Computed values

With r2SCAN+rVV10, we obtain for Bi₂CdBa in I4/mmm a bare conduction-electron plasma energy Ep of 3.65 eV, a lowest unscreened intraband plasma energy over electric-field directions of 0.52 eV, a solar energy absorption of an opaque layer of 52 %, a light transmittance τv of a 10 nm layer of 31 % and an absorptive part ε2 of the interband dielectric function averaged from 800 to 2500 nm of 5.1. Calculations on PdMgCa₂Sr in P4/mmm with r²SCAN yield a bare conduction-electron plasma energy Ep of 3.64 eV, a lowest unscreened intraband plasma energy over electric-field directions of 3.44 eV, a position of the lowest plasmon resonance of 7.62 eV, a LSPR quality factor −ε′/ε″ (λ = 633 nm) of 1.0, a solar energy absorption of an opaque layer of 36 % and a light transmittance τv of a 10 nm layer of 52 %. Calculations on SnIr₂LaGe in P4/nmm with r²SCAN yield a bare conduction-electron plasma energy Ep of 3.54 eV, a lowest unscreened intraband plasma energy over electric-field directions of 2.04 eV, a position of the lowest plasmon resonance of 15.77 eV, a LSPR quality factor −ε′/ε″ (λ = 633 nm) of 0.04, a solar energy absorption of an opaque layer of 46 % and a light transmittance τv of a 10 nm layer of 32 %. Calculations on MgHf2Zr3 in P4/mmm with r²SCAN yield a bare conduction-electron plasma energy Ep of 3.91 eV, a lowest unscreened intraband plasma energy over electric-field directions of 2.97 eV, a position of the lowest plasmon resonance of 16.04 eV, a LSPR quality factor −ε′/ε″ (λ = 633 nm) of 0.21, a solar energy absorption of an opaque layer of 38 % and a light transmittance τv of a 10 nm layer of 23 %. Calculations on Y8Si3Te3Se in R-3m with r2SCAN+rVV10 yield a bare conduction-electron plasma energy Ep of 2.35 eV, a lowest unscreened intraband plasma energy over electric-field directions of 2.01 eV, a position of the lowest plasmon resonance of 15.14 eV, a solar energy absorption of an opaque layer of 60 %, a light transmittance τv of a 10 nm layer of 41 % and a bandwidth of hyperbolic dispersion of 0.00 eV. With r²SCAN, we obtain for GaMg₄Ba₂Ge₃ in P4̄m2 a bare conduction-electron plasma energy Ep of 3.47 eV, a lowest unscreened intraband plasma energy over electric-field directions of 1.21 eV, a position of the lowest plasmon resonance of 11.77 eV, a solar energy absorption of an opaque layer of 51 %, a light transmittance τv of a 10 nm layer of 32 % and a bandwidth of hyperbolic dispersion of 0.00 eV. Calculations on CsCl-type HgMn with r²SCAN yield a bare conduction-electron plasma energy Ep of 5.83 eV, a position of the lowest plasmon resonance of 11.46 eV, a LSPR quality factor −ε′/ε″ (λ = 633 nm) of 0.32, a solar energy absorption of an opaque layer of 37 %, a light transmittance τv of a 10 nm layer of 39 % and an absorptive part ε2 of the interband dielectric function averaged from 800 to 2500 nm of 32. With r²SCAN, we obtain for Ga₂Rh₃Sc in P3̄m1 a bare conduction-electron plasma energy Ep of 3.85 eV, a lowest unscreened intraband plasma energy over electric-field directions of 3.51 eV, a position of the lowest plasmon resonance of 15.42 eV, a solar energy absorption of an opaque layer of 49 %, a light transmittance τv of a 10 nm layer of 27 % and a bandwidth of hyperbolic dispersion of 0.00 eV. Calculations on Au7ZnIn2Sb2 in I4/mmm with r²SCAN yield a bare conduction-electron plasma energy Ep of 5.95 eV, a lowest unscreened intraband plasma energy over electric-field directions of 3.19 eV, a position of the lowest plasmon resonance of 9.64 eV, a LSPR quality factor −ε′/ε″ (λ = 633 nm) of 1.2, a solar energy absorption of an opaque layer of 21 % and a light transmittance τv of a 10 nm layer of 26 %. With r²SCAN, we obtain for CaGaSi in P-6m2 a bare conduction-electron plasma energy Ep of 4.50 eV, a lowest unscreened intraband plasma energy over electric-field directions of 3.55 eV, a position of the lowest plasmon resonance of 13.70 eV, an interband threshold energy Eib of 0.83 eV, a solar energy absorption of an opaque layer of 54 % and a light transmittance τv of a 10 nm layer of 43 %. With r²SCAN, we obtain for InPt₄Ba₂Ge₃ in P4̄m2 a bare conduction-electron plasma energy Ep of 4.11 eV, a lowest unscreened intraband plasma energy over electric-field directions of 3.38 eV, a position of the lowest plasmon resonance of 12.38 eV, a LSPR quality factor −ε′/ε″ (λ = 633 nm) of 0.27, a solar energy absorption of an opaque layer of 39 % and a light transmittance τv of a 10 nm layer of 30 %. Calculations on Ga₅PdY in P4/mmm with r²SCAN yield a bare conduction-electron plasma energy Ep of 6.15 eV, a lowest unscreened intraband plasma energy over electric-field directions of 4.42 eV, a position of the lowest plasmon resonance of 14.09 eV, a LSPR quality factor −ε′/ε″ (λ = 633 nm) of 0.02, a solar energy absorption of an opaque layer of 33 % and a light transmittance τv of a 10 nm layer of 15 %. With r²SCAN, we obtain for Rh5Sn in Cmmm a bare conduction-electron plasma energy Ep of 4.55 eV, a LSPR quality factor −ε′/ε″ (λ = 633 nm) of 0.59, a solar energy absorption of an opaque layer of 27 %, a light transmittance τv of a 10 nm layer of 15 % and an absorptive part ε2 of the interband dielectric function averaged from 800 to 2500 nm of 78. Calculations on GaIr₅Sc₂Si₂ in P4/mbm with r²SCAN yield a bare conduction-electron plasma energy Ep of 4.07 eV, a lowest unscreened intraband plasma energy over electric-field directions of 1.88 eV, a position of the lowest plasmon resonance of 20.11 eV, a solar energy absorption of an opaque layer of 44 %, a light transmittance τv of a 10 nm layer of 27 % and a bandwidth of hyperbolic dispersion of 0.07 eV. With r2SCAN+rVV10, we obtain for AgSb₃ in R3̄m a bare conduction-electron plasma energy Ep of 7.86 eV, a lowest unscreened intraband plasma energy over electric-field directions of 7.57 eV, a LSPR quality factor −ε′/ε″ (λ = 633 nm) of 1.1, a solar energy absorption of an opaque layer of 18 %, a light transmittance τv of a 10 nm layer of 13 % and an absorptive part ε2 of the interband dielectric function averaged from 800 to 2500 nm of 57. With r²SCAN, we obtain for Al₃Ag₆Sr₂ in R3̄c a bare conduction-electron plasma energy Ep of 3.01 eV, a lowest unscreened intraband plasma energy over electric-field directions of 2.86 eV, a position of the lowest plasmon resonance of 9.04 eV, a LSPR quality factor −ε′/ε″ (λ = 633 nm) of 0.56, a solar energy absorption of an opaque layer of 35 % and a light transmittance τv of a 10 nm layer of 29 %. With r2SCAN+rVV10, we obtain for Y₈C₃O in R3̄m a bare conduction-electron plasma energy Ep of 2.73 eV, a lowest unscreened intraband plasma energy over electric-field directions of 1.60 eV, a position of the lowest plasmon resonance of 12.89 eV, a solar energy absorption of an opaque layer of 58 %, a light transmittance τv of a 10 nm layer of 52 % and a bandwidth of hyperbolic dispersion of 0.00 eV. Calculations on BaNi2Ga in R-3m with r²SCAN yield a bare conduction-electron plasma energy Ep of 3.84 eV, a lowest unscreened intraband plasma energy over electric-field directions of 1.84 eV, a position of the lowest plasmon resonance of 10.49 eV, a LSPR quality factor −ε′/ε″ (λ = 633 nm) of 0.12, a solar energy absorption of an opaque layer of 43 % and a light transmittance τv of a 10 nm layer of 35 %. Calculations on AlGa₂Ti₃ in C2/c with r²SCAN yield a bare conduction-electron plasma energy Ep of 2.27 eV, a lowest unscreened intraband plasma energy over electric-field directions of 1.97 eV, a position of the lowest plasmon resonance of 16.72 eV, a solar energy absorption of an opaque layer of 45 %, a light transmittance τv of a 10 nm layer of 21 % and a bandwidth of hyperbolic dispersion of 0.00 eV. With r²SCAN, we obtain for TaNb2Mo in P4/mmm a bare conduction-electron plasma energy Ep of 7.86 eV, a lowest unscreened intraband plasma energy over electric-field directions of 7.80 eV, a position of the lowest plasmon resonance of 11.69 eV, a LSPR quality factor −ε′/ε″ (λ = 633 nm) of 0.09, a solar energy absorption of an opaque layer of 33 % and a light transmittance τv of a 10 nm layer of 19 %. With r²SCAN, we obtain for Ti₄AsN₃ in P6₃/mmc a bare conduction-electron plasma energy Ep of 2.80 eV, a position of the lowest plasmon resonance of 16.13 eV, a LSPR quality factor −ε′/ε″ (λ = 633 nm) of 0.72, a solar energy absorption of an opaque layer of 34 %, a light transmittance τv of a 10 nm layer of 28 % and a bandwidth of hyperbolic dispersion of 0.00 eV. With r²SCAN, we obtain for Ni₄La₂GeP₃ in P4̄m2 a bare conduction-electron plasma energy Ep of 3.74 eV, a lowest unscreened intraband plasma energy over electric-field directions of 2.74 eV, a position of the lowest plasmon resonance of 16.18 eV, a solar energy absorption of an opaque layer of 48 %, a light transmittance τv of a 10 nm layer of 32 % and a bandwidth of hyperbolic dispersion of 0.00 eV. Calculations on InCuSr in P2₁/m with r²SCAN yield a bare conduction-electron plasma energy Ep of 3.90 eV, a lowest unscreened intraband plasma energy over electric-field directions of 2.67 eV, a position of the lowest plasmon resonance of 10.40 eV, a LSPR quality factor −ε′/ε″ (λ = 633 nm) of 0.32, a solar energy absorption of an opaque layer of 43 % and a light transmittance τv of a 10 nm layer of 35 %. With r²SCAN, we obtain for CuRh₂Mo in Pmmn a bare conduction-electron plasma energy Ep of 4.31 eV, a lowest unscreened intraband plasma energy over electric-field directions of 3.23 eV, a position of the lowest plasmon resonance of 9.51 eV, a solar energy absorption of an opaque layer of 36 %, a light transmittance τv of a 10 nm layer of 10 % and a bandwidth of hyperbolic dispersion of 0.00 eV.